First-principles data

Formula	Space group	Functional	Result
Ca4GeI4	C2/m	r2SCAN+rVV10	unit cell volume 625.1 Å³; number of atoms in the cell 18
Li5Pd4	P-3m1	r2SCAN	conventional cell volume (Z = 1) 120.0 Å³
LaAlSeS	Pm	rSCAN	cell volume (4 atoms) 95.26 Å³
Si7C	P-4m2	rMS-RPBEl	cell volume V 140.8 Å³; number of atoms in the cell 8
Mg2Cu2AsP	Imma	r2SCAN	conventional cell volume (24 atoms) 376.8 Å³
Au2ZnSnTe4	I-42m	PBEsol	unit cell volume (Z = 2) 494.3 Å³
Cd4TeSe3	Pmm2	r2SCAN+rVV10	unit cell volume 238.7 Å³; number of atoms in the cell 8; volume per atom 29.84 Å³
Ga3As2Sb	Pmn2_1	r2SCAN	cell volume V (Z = 2) 296.0 Å³
Hf3NbCN3	Amm2	r2SCAN+D3(BJ)-ATM	conventional cell volume 184.7 Å³; number of atoms in the cell 16
ThNiZn12	Fm-3c	LDA	volume of the unit cell 1592 Å³; number of formula units Z 8
ZnSnSe	P3m1	HSE06	volume of the conventional unit cell 67.87 Å³; number of formula units Z 1
KClF	I4/mmm	PET-MAD-S 1.6 (machine-learned potential)	unit cell volume (Z = 4) 263.1 Å³; volume per atom 21.92 Å³
Na2CdCl4	Cmmm	PBEsol	unit cell volume (Z = 2) 347.2 Å³
Nb2NiAs	P2_1/m	r2SCAN	unit-cell volume 123.0 Å³; number of atoms in the cell 8; volume per atom 15.37 Å³
Mn5In2N5	I4/mmm	r2SCAN	volume of the conventional unit cell 297.8 Å³; number of formula units Z 2; volume per atom 12.41 Å³
BN	P-6m2	r2SCAN+D3(BJ)	cell volume V (2 atoms) 11.64 Å³
SrCaSc4O8	F-43m	PET-OMat-S (machine-learned potential)	unit cell volume 787.5 Å³; number of atoms in the cell 56; volume per atom 14.06 Å³
Fe7Ni	Pmmm	EAM (force field)	unit cell volume (Z = 1) 91.63 Å³
V2Fe4ZnSi	P4/mmm	r2SCAN	conventional cell volume (8 atoms) 93.28 Å³; volume per atom 11.66 Å³
ZrMoWO8	Cm	PBEsol	unit-cell volume (Z = 2) 366.0 Å³; volume per atom 16.63 Å³
orthorhombic YF3	-	HSEsol	volume of the conventional unit cell (Z = 4) 186.4 Å³
Zr2Se3S3	Pm	r2SCAN+rVV10	cell volume (8 atoms) 183.3 Å³
LiO8	P-1	r2SCAN+D3(BJ)	unit cell volume 89.36 Å³; number of formula units Z 1; volume per atom 9.929 Å³
1T-PtS2	P-3m1	LDA	cell volume V 49.48 Å³; number of formula units Z 1